formula; symmetry; functional; cell volume [Å³]; number of formula units Z
Zr2HfGeO8; Cmmm; MS1; 286.9; 2
Sn2SbTe; I41/amd; r²SCAN+rVV10; 476.3; 4